Within HSE, a tin–copper defect pair ($\mathrm{Sn_{Hf}}$–$\mathrm{Cu_{i}}$) in monoclinic HfO$_{2}$ (remark: some electrons of Sn_Hf–Cu_i(-3) may be the host's own; the host may rearrange around Sn_Hf–Cu_i(-3)) is found to have an association energy (isolated defects minus complex) for ($\mathrm{Sn_{Hf}}$–$\mathrm{Cu_{i}}$)$^{3-}$ formed from $\mathrm{Sn_{Hf}}^{2-}$ + $\mathrm{Cu_{i}}^{-}$ of 0.19 eV.
Within r²SCAN, a carbon–germanium defect pair (CO–GeGa) in monoclinic Ga$_{2}$O$_{3}$ is found to have an association energy (isolated defects minus complex) for ($\mathrm{C_{O}}$–$\mathrm{Ge_{Ga}}$)$^{+}$ formed from $\mathrm{C_{O}}^{0}$ + $\mathrm{Ge_{Ga}}^{+}$ of 0.52 eV, an association energy (isolated defects minus complex) for ($\mathrm{C_{O}}$–$\mathrm{Ge_{Ga}}$)$^{0}$ formed from $\mathrm{C_{O}}^{-}$ + $\mathrm{Ge_{Ga}}^{+}$ of 1.15 eV and an association energy (isolated defects minus complex) for ($\mathrm{C_{O}}$–$\mathrm{Ge_{Ga}}$)$^{-}$ formed from $\mathrm{C_{O}}^{2-}$ + $\mathrm{Ge_{Ga}}^{+}$ of 1.71 eV.